hexagonal BiTa7O19 (P-6c2), Bi 4f level, reference: bismuth, in space group 166 | DFT-r2SCAN | E_B measured from E_VBM: 157.28 eV | binding energy shift ΔE_B: 0.28 eV | core-level shift excluding final-state screening: -0.96 eV | relaxation contribution to the binding energy shift: 1.24 eV
CaSn(SO4)3 (R3c) | DFT-r2SCAN (remark: without LO-TO splitting) | maximum zone-center phonon frequency (no LO-TO splitting): 1351 cm-1